Simulation summary

When Fe2Ti3Sn(PO4)6 (No. 1) is calculated with r²SCAN+U, the electron density of states mass is 13 m_e, the effective density of conduction states at 300 K is 1.2e+21 per cm³, the distance to the next conduction band of its spin is 0.25 eV, the distance to the conduction bottom of the other spin is 0.34 eV, the hole mass is 43 m_e and the hole density of states mass is 12 m_e.

When LuPO4 (No. 88) is calculated with r²SCAN, the electron density of states mass is 5.1 m_e, the effective density of conduction states at 300 K is 2.9e+20 per cm³, the distance to the next conduction band is 0.21 eV, the hole mass is 6.4 m_e, the hole density of states mass is 17 m_e and the effective density of valence states at 300 K is 1.7e+21 per cm³.